Compound & Symmetry & System & Theory & Result \\
\hline
AcCr3(BO3)4 & R32, no. 155 & - & r2SCAN+U & energy above hull 23 meV/atom; density 5.03 g/cm³; formation energy with spin-orbit coupling -2.753 eV/atom \\
orthorhombic palladium diselenide (001)/cubic germanium(100) stack & - & - & r2SCAN+rVV10 & work of separation 0.712 J/m²; shortest distance across 2.59 Å \\
Y0.667Sc5.333WO12 & R-3, no. 148 & random mixed crystal & HSE06 & calculated band gap with spin-orbit coupling 4.60 eV; calculated least direct gap 4.84 eV; calculated gap bowing -0.01 eV; bowing with spin-orbit coupling 0.08 eV \\
LiSr3AlSb2Se2 & P2/m, no. 10 & - & r2SCANh & volume 29.2 Å³/atom \\